DFT results

Crystal & Space group & Case & Functional & Remark & Result \\
\hline
monoclinic ordered BeSiAs$_{1.5}$P$_{0.5}$ & C2 & V$_\text{As}$ defect, site 4c at 0.25 0.26 0.77, in the growth that favours it most & r²SCAN with HSE06 band edges & - & formation energy with Fermi level at valence band top (charge +1) 1.89 eV; formation energy with Fermi level at valence band top (charge 0) 2.67 eV; formation energy with Fermi level at valence band top (charge -1) 4.05 eV \\
tetragonal RuNi$_{2}$Pt$_{2}$Pd & P4/mmm & -2% biaxial strain in the (001) plane & WC & - & density of states within about 0.2 eV of the Fermi level 1.498 states/eV per atom; spin polarisation near the Fermi level -33.64 %; largest spin moment on one atom 0.532 μB \\
SiSn & P-3m1 & - & AM05 & without LO-TO splitting & top optical phonon 456 cm-1 \\
triclinic C$_{16}$H$_{14}$N$_{2}$O$_{3}$S$_{2}$ & P$\bar{1}$ & - & r²SCAN+rVV10 & - & electron density of states mass 9.7 m_e; effective density of conduction states at 300 K 7.6e+20 per cm³; distance to the next conduction band 0.01 eV; hole mass 8.6 m_e; hole density of states mass 8.9 m_e; effective density of valence states at 300 K 6.6e+20 per cm³ \\
Al2TeSe4 & I4/m & - & r²SCAN+rVV10 & - & highest phonon frequency 449 cm-1; mean phonon frequency 183 cm-1; Debye temperature of the mean phonon frequency 351 K; widest phonon gap 78 cm-1; zero point energy 34.0 meV/atom; isochoric specific heat at 298 K 0.323 J/(g K) \\
Zn2GeSiAs4 & I-42m & - & DFT (r2SCAN) & - & calculated band gap 0.06 eV \\
La6Co13In & I4/mcm & - & DFT (r2SCAN) & - & electrons per atom (filled shells, La 5d) 2.3; band centre from the Fermi level (filled shells, La 5d) -1.58 eV; electrons per atom (filled shells, La 4f) 0.2; band centre from the Fermi level (filled shells, La 4f) -1.14 eV; electrons per atom (filled shells, Co 3d) 7.7; band centre from the Fermi level (filled shells, Co 3d) -2.64 eV \\
orthorhombic ordered Hf$_{0.5}$Ti$_{0.5}$Nb$_{3}$ & Cmmm & - & DFT (r2SCAN) & - & quadrupole coupling size (Ti) 6.37 MHz; highest NQR line (Ti) 1.35 MHz \\